| Formula | Symmetry | Functional | SHC for spin along the spin-current direction (r2SCAN) [ħ/e S/cm] | σ_SH (r2SCAN) [ħ/e S/cm] |
|---|---|---|---|---|
| hexagonal LiHg₃ | P6₃/mmc | r2SCAN, intrinsic part, bands filled at 300 K | 55 | 387 |